Computed values

Compound  Theory  Remark  System pressure [GPa]
amorphous C60H40 at 1.737 g/cm³  r2SCAN+rVV10  a learned potential made the glass  4.9
amorphous C55B40H5 at 2.449 g/cm³  r2SCAN+rVV10  a learned potential made the glass  5.0